Ag2HgSiTe4 (I-42m) | LDA | conventional cell volume 470.8 Å³ | number of formula units Z 2
Mg3Bi2S2Cl8 (No. 12) | SevenNet-l3i5+D3(BJ) (machine-learned potential) | unit cell volume 736.6 Å³ | number of atoms in the cell 30 | volume per atom 24.55 Å³
Na5PI2 (No. 166) | r2SCAN | unit-cell volume (hexagonal axes, Z = 3) 764.4 Å³
HfTi3O8 (No. 115) | PW91 | cell volume 147.9 Å³ | number of formula units Z 1